Calculated properties

## Ba2ZnSi in Amm2
DFT (r2SCAN) results
n(Ba 5p) per atom summed over filled states: 6.0
mean energy of the filled barium 5p states measured from the Fermi level: -14.02 eV
n(Zn 3d) per atom summed over filled states: 10
mean energy of the filled zinc 3d states measured from the Fermi level: -7.17 eV
n(Si 3p) per atom summed over filled states: 4.3
mean energy of the filled silicon 3p states measured from the Fermi level: -1.35 eV

## cubic CaF2 in Fm-3m
DFT (r2SCAN) results
rigidity modulus: 44 GPa
Young's modulus: 114 GPa
experiment: shear modulus 42.5 GPa (fluorite), Young's modulus 108 GPa (polycrystal)

## ScHf3C4 in P2/c
DFT (r2SCAN) results
average Bader charge of Sc: 1.74 e
average Bader charge of Hf: 2.05 e
average Bader charge of C: -1.97 e

## monoclinic VO(SeO4) in C2/c
DFT (r2SCAN) results
second-order elastic constant C11: 228 GPa
second-order elastic constant C12: 38.7 GPa
second-order elastic constant C13: 91.4 GPa
second-order elastic constant C22: 61.7 GPa
second-order elastic constant C23: 35.7 GPa
second-order elastic constant C33: 248 GPa

## monoclinic Cs4Cd5PdS8 in C2
r²SCAN+rVV10 results
calculated density: 4.68 g cm⁻³
formation energy ΔE_cp relative to the most competing phases: 108 meV per atom
E_coh: 3.09 eV/atom

## (Cr0.25Nb0.75)2GaC in P6_3/mmc, random solid solution
DFT (r2SCAN) results
mixing enthalpy: 38.7 meV per atom
regular solution parameter Ω: 0.413 eV per shared site
calculated density: 7.39 g cm⁻³
relative volume deviation from Vegard's law: 0.8 %

## triclinic Er6CoBr10 in P-1
r²SCAN+rVV10 results
electron effective mass: 7.50 m₀

## Cu (110) [Fm-3m]/BaSiN2 (010) [Cmce]
r²SCAN+rVV10 with HSE06 band edges results
remark: this method failed a lab check: a barrier's change between two metals on one substrate
Schottky barrier Φ_n: 3.66 eV
Schottky barrier Φ_p: 0.477 eV

## hexagonal Pt3Ni in P-6m2, neutral missing Ni atom (VNi), supercell of 36 atoms
PBEsol+DMFT results
largest paramagnetic-state d-shell local moment at long times: 0.613 μB
largest equal-time local magnetic moment of any d shell: 1.079 μB

## NiSb2 on diamond (001)
DFT (r2SCAN) results
interfacial energy: 4.37 J/m2

## SrLaCuSe3 in Pnma
r²SCAN+rVV10 results
shortest Cu–Se bond length: 2.44 Å
shortest La–Se bond length: 2.95 Å
shortest Sr–Se bond length: 3.15 Å

## tetragonal Ba2ScPd4Sb3 in P-4m2
DFT (r2SCAN) results
electronic density of states at the Fermi level N(E_F): 0.48 per eV per atom